Compound, Symmetry, Method, Current weighted mean free path at 300 K [nm], Currents spin polarisation towards the majority [%]
TaCrP, Pnma, PBEsol, 2.4, -33
Cr₂VTe₄, C2/m, PBEsol, 2.7, 5
TbMgCo₄, F4̄3m, PBEsol, 18, 82